Crystal & Theory & Remark & Work function Φ of the detached electrode [eV] & Ideal work of separation with unrelaxed surfaces [J/m²] \\
\hline
AuNi/amorphous ZrO$_2$ gate stack & r2SCAN & a learned potential made the glass & 4.813 & 1.241 \\